formula  symmetry  case  lab value  theory  remark  result
rhombohedral MgGeSi2O6  #146  free-standing 2D crystal, 1L  -  rev-vdW-DF2  -  energy of cleavage 0.3 J/m2
AlTaO4  P2/c  -  -  PBEsol  -  computed bandgap 3.7 eV
NbMoAlC  P-6m2  -  -  SevenNet-0 (machine-learned potential)  -  lowest optical-branch frequency at the BZ center (negative for an imaginary mode) 48.39 cm-1
Cs2GaBiH2  Imm2  -  -  DD-r²SCANH with spin-orbit coupling  -  computed bandgap 1.9 eV
cuprite-type aurous oxide  -  -  -  r2SCAN  -  computed smallest direct band-gap energy Eg,dir 0.27 eV
hexagonal MoSeTe  #186  free-standing 2D crystal, number of layers: 2  -  LDA  -  energy of cleavage 0.3 J/m2
Si: silicon with 2 O and 2 P added, and 2 Si removed, in charge state +1, structure 7f4775  -  -  -  Ours   (PBEsol)  -  energy referenced to the starting point -2.32 eV
wurtzite magnesium selenide  -  at 1.5 GPa  -  PBEsol  -  lowest optical-branch frequency at the BZ center (negative for an imaginary mode) 50.86 cm-1; average κL at 300 K 13.46 W m⁻¹ K⁻¹; lattice thermal conductivity perpendicular to the c axis at 300 K 12.35 W m⁻¹ K⁻¹; mean phonon thermal conductivity κph at 300 K, excluding phonon-isotope scattering 14.23 W m⁻¹ K⁻¹
NaFe2F6  C2  -  -  r²SCAN+U  -  ρ_calc 3.81 g/cm^3; energy above the convex hull of competing phases 33 meV atom⁻¹
WS2:Nb (N_Nb = 10^20.35 cm⁻³, T_growth = 1100 °C, anion share = 0.85)  -  -  -  Ours   (r²SCAN)  -  log₁₀ of the valence-band hole concentration in cm⁻³ 20.35; dopant supersaturation -0.382 eV
tetragonal ordered AlSb0.5P0.5  #115  -  -  PBEsol  -  K0 67 GPa
tetragonal lanthanum iron oxide (LaFeO4)  #141  -  -  r²SCAN+U  the magnetic order is undecided  maximum local magnetic moment 2.38 μB; magnetization 0.39 T; E(lowest non-FM order) − E(FM) 0.0 meV per magnetic atom
cubic gallium monoarsenide  -  uniaxially strained by +2.4% along [110]  unstrained GaAs (ZnS type, F-43m): electron mobility = 8500 cm²/(V s); unstrained GaAs (zincblende, F-43m): hole mobility = 400 cm²/(V s) (300 K, pure)  PBEsol on HSE06 bands + spin-orbit coupling  -  300 K electron mobility averaged over x, y and z 9932 cm²/Vs; electron mobility parallel to the applied stress at 300 K 9705 cm²/Vs; μn (⊥ stress, avg., 300 K) 10040 cm²/Vs; directionally averaged hole mobility at 300 K 691.8 cm²/Vs; 300 K mobility of holes in the loading direction 352.2 cm²/Vs; μp (⊥ stress, avg., 300 K) 861.5 cm²/Vs
SrPd2Be2  I4/mmm  -  -  PBEsol  -  formation enthalpy -0.4 eV atom⁻¹
orthorhombic calcium germanide (CaGe)  #63  -  -  PBE  -  N(E) within ~0.2 eV of EF 0.422 states/eV per atom
Rb3UTaO7  Cmcm  -  -  r2SCAN  without LO-TO splitting  highest Γ-point phonon frequency 849 cm-1
RbGdCl4  P2/c  -  -  r²SCAN+rVV10  the magnetic order is undecided  maximum local magnetic moment 6.93 μB; magnetization 0.00 T; E(lowest non-FM order) − E(FM) 0.0 meV per magnetic atom
orthorhombic Y-Os compound Y3Os  #62  -  -  PBEsol, Reuss's bound at 300 K  -  PBEsol-calculated K_Reuss at 300 K 67.1 GPa
rhombohedral aluminium orthoborate  #167  -  -  r²SCAN with independent particles and HSE06's gap, at 589 nm  -  refractive index at 589 nm 1.95
Na2TeO3  P21/c  -  -  r2SCAN  -  lattice thermal conductivity along the most conductive direction at 300 K (BTE, r2SCAN) 1.96 W m⁻¹ K⁻¹; phonon MFP at 50% of cumulative κL at 300 K from the Boltzmann transport equation with r2SCAN 15.2 nm; direction-averaged phonon thermal conductivity of the isotopically pure crystal at 300 K from the Boltzmann transport equation with r2SCAN 1.86 W m⁻¹ K⁻¹; relative weight of four-phonon processes in the scattering of heat-conducting phonons at 300 K (r2SCAN Boltzmann transport) 12 %
HfF3  Pm-3m  -  -  r²SCAN+rVV10  -  magnetic moment 0.2 μB/atom
monoclinic manganous acid  #9  -  MnO(OH)2 (amorphous): density = 2.58 g/cm³  r²SCAN+U+rVV10  -  ρ_calc 3.86 g/cm^3; energy above the convex hull of competing phases 75 meV atom⁻¹
Lu3InC  Pm-3m  -  -  optB88-vdW  -  formation enthalpy -0.6 eV atom⁻¹
monoclinic rubidium copper palladium selenide (RbCuPdSe5)  #11  -  -  r²SCAN's bands fitted to HSE06's (with spin-orbit coupling)  -  SOC-included HSE06 gap of the input bands 1.75 eV
layered lithium niobite  -  -  -  r2SCAN  -  conduction-band effective mass 1.58 m_e
Mg3Ti5C2O4  R-3m  -  -  r2SCAN  -  ρ_calc 4.34 g/cm^3; cohesive energy Ec 5.93 eV atom⁻¹; density of states at the Fermi level 0.285 per eV per atom
trigonal Sc-Rh-Ir compound ScRh3Ir2  #164  -  -  r2SCAN  -  volume per atom 15 Å³/atom
BaPd2Cd2  I4/mmm  -  -  r2SCAN  -  ρ_calc 7.94 g/cm^3; cohesive energy Ec 2.98 eV atom⁻¹; density of states at the Fermi level 0.34 per eV per atom
tetragonal ordered Cd0.5Zn0.5S  #115  -  -  WC  -  mh* (harmonic average over directions) 0.308 m_e
trigonal hafnium niobium nitride (HfNbN)  #156  in the HfMoN lattice  -  PBEsol  -  ab-plane electron-phonon resistivity at 300 K 27.99 μΩ-cm; ρph(300 K) along c 24.12 μΩ-cm; EPC constant λ 0.195; mean free path of electrons at 300 K 12.11 nm
tetragonal strontium gold silicide (SrAu2Si2)  #139  -  -  r2SCAN  -  ρ_calc 9.00 g/cm^3; cohesive energy Ec 4.12 eV atom⁻¹; density of states at the Fermi level 0.30 per eV per atom
trigonal GeSSe  #156  free-standing 2D crystal, number of layers: 3  -  PBE+D3(BJ)  -  energy of cleavage 0.4 J/m2